Within a learned potential, a-Si29Sr5.3Mg3.4O53.6N8.7 is found to have a dens. of 2.779 g cm⁻³, a number density of 71.555 atoms/nm³ and a mean coordination of the cations of 4.458. MgRh4CoGa2 (space group P4/mmm) was studied in PBEsol+DMFT, where its maximum long-time d-shell magnetic moment in the paramagnetic phase equals 1.962 μB and its largest equal-time local magnetic moment of any d shell equals 2.083 μB. Within SevenNet-0 (machine-learned potential), CaIn2O4 (space group Fd-3m) is found to have a lowest zone-center optical phonon frequency (negative if imaginary) of 82.75 cm^-1. defect chalcopyrite zinc aluminum telluride (T = 600 K) was studied in r²SCAN+rVV10, where its third- to second-order force ratio F3/F2 in percent at classical thermal displacements equals 26, its four-phonon percentage of the total scattering rate of heat-carrying phonons equals 15 and its tunnelling contribution as a percentage of thermal conductivity equals 2. NbCoGa (space group R3m) was studied in r2SCAN, where its minimum niobium–cobalt bond distance d_min equals 2.40 Å and its minimum cobalt–gallium bond distance d_min equals 2.42 Å. Ba2SrZn2 (space group P4/mbm) was studied in r2SCAN, where its magnetic moment equals 0.0 μB per atom. Tl2AcPuO6 (space group C2/m) was studied in r²SCAN+U, where its V/N equals 18 Å^3/atom. Within r²SCAN+rVV10, Sr2Cu3 (space group P-3m1) is found to have an energy above the ground-state hull of 12 meV/atom, a cohesion energy of 3.29 eV/atom and a crystallographic density Dx of 4.59 g cm⁻³. Within PBEsol, TaTiRh2Cu8 (space group P-4m2) is found to have an electronic DOS in a window of about ±0.4 eV centered on the Fermi energy of 0.530 states/eV per atom and a mixing energy relative to TaRhCu4 and TiRhCu4 in the F-43m structure of -2.881 meV/atom. Within r2SCAN, CrPd5S (space group P4/mmm) is found to have a formation energy per atom of -0.2 eV/atom. La5Ir2O12 (space group C2/m) was studied in HSE06, where its calculated minimum direct band gap equals 0.83 eV. An interstitial F atom complexed with a C atom occupying an O lattice site in α-quartz silicon dioxide (space group P3_221) was studied in HSE06 (remark: C_O–F_i(-3) can rearrange into a lower defect; C_O–F_i(-3) may not be converged; C_O–F_i can rearrange into a lower defect), where its magnetic moment (q = -3) equals 0 μB.